TiCrAs (P$\bar{6}$2m) by DFT-r2SCAN → reflectivity at 450 nm 52 %, reflectivity at 550 nm 54 %, reflectivity at 633 nm 55 %, reflectivity at 650 nm 55 %
Ca3Cu2Ga7 (R-3m) by DFT-r2SCAN → reflectivity at 450 nm 59 %, reflectivity at 550 nm 60 %, reflectivity at 633 nm 66 %, reflectivity at 650 nm 66 %
Pt$_{4}$Cu$_{4}$Au$_{5}$ (I4/m) by DFT-r2SCAN → reflectivity at 450 nm 57 %, reflectivity at 550 nm 63 %, reflectivity at 633 nm 66 %, reflectivity at 650 nm 67 %
Mn3Fe (I4/mmm) by DFT-r2SCAN → reflectivity at 450 nm 55 %, reflectivity at 550 nm 56 %, reflectivity at 633 nm 57 %, reflectivity at 650 nm 58 %
YZn2 (Fd-3m) by DFT-r2SCAN → reflectivity at 450 nm 42 %, reflectivity at 550 nm 63 %, reflectivity at 633 nm 67 %, reflectivity at 650 nm 69 %
VNi2Ir2 (C2/m) by DFT-r2SCAN → reflectivity at 450 nm 71 %, reflectivity at 550 nm 67 %, reflectivity at 633 nm 65 %, reflectivity at 650 nm 65 %
Sc$_{6}$Bi$_{2}$Sb$_{3}$Te (C2/m) by r2SCAN+rVV10 → reflectivity at 450 nm 44 %, reflectivity at 550 nm 43 %, reflectivity at 633 nm 42 %, reflectivity at 650 nm 42 %
Pd$_{5}$Au$_{6}$ (Cmmm) by DFT-r2SCAN → reflectivity at 450 nm 51 %, reflectivity at 550 nm 57 %, reflectivity at 633 nm 60 %, reflectivity at 650 nm 61 %
Ca$_{2}$Pd$_{5}$Cu$_{2}$Ag (P4/mbm) by DFT-r2SCAN → reflectivity at 450 nm 51 %, reflectivity at 550 nm 55 %, reflectivity at 633 nm 58 %, reflectivity at 650 nm 57 %
Mg$_{3}$Cu$_{2}$Zn (P4/mmm) by DFT-r2SCAN → reflectivity at 450 nm 83 %, reflectivity at 550 nm 87 %, reflectivity at 633 nm 87 %, reflectivity at 650 nm 86 %
PdPt$_{5}$Zn$_{6}$ (P2/m) by DFT-r2SCAN → reflectivity at 450 nm 51 %, reflectivity at 550 nm 57 %, reflectivity at 633 nm 60 %, reflectivity at 650 nm 60 %
LaSbS (P4/nmm) by r2SCAN+rVV10 → reflectivity at 450 nm 28 %, reflectivity at 550 nm 36 %, reflectivity at 633 nm 42 %, reflectivity at 650 nm 43 %
YZr5N4 (C2/m) by DFT-r2SCAN → reflectivity at 450 nm 42 %, reflectivity at 550 nm 51 %, reflectivity at 633 nm 53 %, reflectivity at 650 nm 53 %
B2 RuGa (Pm$\bar{3}$m) by DFT-r2SCAN → reflectivity at 450 nm 45 %, reflectivity at 550 nm 31 %, reflectivity at 633 nm 27 %, reflectivity at 650 nm 35 %
La$_{3}$Ir$_{2}$Pd$_{2}$Ge$_{4}$ (Immm) by DFT-r2SCAN → reflectivity at 450 nm 41 %, reflectivity at 550 nm 39 %, reflectivity at 633 nm 45 %, reflectivity at 650 nm 46 %
tetragonal CrMgRu2 (P4/mmm) by DFT-r2SCAN → reflectivity at 450 nm 64 %, reflectivity at 550 nm 63 %, reflectivity at 633 nm 64 %, reflectivity at 650 nm 65 %
Ca$_{2}$Ni$_{3}$Ge$_{2}$ (C2/m) by DFT-r2SCAN → reflectivity at 450 nm 43 %, reflectivity at 550 nm 47 %, reflectivity at 633 nm 50 %, reflectivity at 650 nm 51 %
TaMnCoIr (Pmmm) by DFT-r2SCAN → reflectivity at 450 nm 53 %, reflectivity at 550 nm 49 %, reflectivity at 633 nm 49 %, reflectivity at 650 nm 49 %
Mo$_{4}$Rh$_{3}$Pt$_{2}$ (C2/m) by DFT-r2SCAN → reflectivity at 450 nm 66 %, reflectivity at 550 nm 65 %, reflectivity at 633 nm 66 %, reflectivity at 650 nm 67 %
TeSeBr (Cmcm) by r2SCAN+rVV10 → reflectivity at 450 nm 51 %, reflectivity at 550 nm 53 %, reflectivity at 633 nm 55 %, reflectivity at 650 nm 55 %
ScMnCu$_{4}$In$_{2}$ (P4/mmm) by DFT-r2SCAN → reflectivity at 450 nm 39 %, reflectivity at 550 nm 48 %, reflectivity at 633 nm 56 %, reflectivity at 650 nm 58 %
MgZnAl$_{6}$ (Amm2) by DFT-r2SCAN → reflectivity at 450 nm 88 %, reflectivity at 550 nm 86 %, reflectivity at 633 nm 83 %, reflectivity at 650 nm 83 %
YScZn$_{3}$ (C2/m) by DFT-r2SCAN → reflectivity at 450 nm 54 %, reflectivity at 550 nm 60 %, reflectivity at 633 nm 63 %, reflectivity at 650 nm 63 %
IrSe2 (C2/m) by DFT-r2SCAN → reflectivity at 450 nm 49 %, reflectivity at 550 nm 46 %, reflectivity at 633 nm 42 %, reflectivity at 650 nm 42 %
Sr$_{3}$Ir$_{4}$Si$_{4}$ (Immm) by DFT-r2SCAN → reflectivity at 450 nm 49 %, reflectivity at 550 nm 54 %, reflectivity at 633 nm 55 %, reflectivity at 650 nm 54 %
Y2Pt3ZnAl4 (P-4m2) by DFT-r2SCAN → reflectivity at 450 nm 44 %, reflectivity at 550 nm 56 %, reflectivity at 633 nm 68 %, reflectivity at 650 nm 69 %
Hf3Pd2Si3 (Cmcm) by DFT-r2SCAN → reflectivity at 450 nm 49 %, reflectivity at 550 nm 49 %, reflectivity at 633 nm 53 %, reflectivity at 650 nm 53 %
NbNiB$_{2}$ (Pnma) by DFT-r2SCAN → reflectivity at 450 nm 47 %, reflectivity at 550 nm 49 %, reflectivity at 633 nm 49 %, reflectivity at 650 nm 50 %
Ag$_{3}$Ga (P$\bar{6}$m2) by DFT-r2SCAN → reflectivity at 450 nm 72 %, reflectivity at 550 nm 86 %, reflectivity at 633 nm 88 %, reflectivity at 650 nm 88 %
Zr$_{3}$Au$_{2}$Al$_{7}$ (R$\bar{3}$m) by DFT-r2SCAN → reflectivity at 450 nm 56 %, reflectivity at 550 nm 56 %, reflectivity at 633 nm 57 %, reflectivity at 650 nm 56 %
SrMg$_{2}$PtSn (I4mm) by DFT-r2SCAN → reflectivity at 450 nm 52 %, reflectivity at 550 nm 59 %, reflectivity at 633 nm 57 %, reflectivity at 650 nm 58 %
Ca$_{2}$AgGa (Amm2) by DFT-r2SCAN → reflectivity at 450 nm 53 %, reflectivity at 550 nm 53 %, reflectivity at 633 nm 62 %, reflectivity at 650 nm 63 %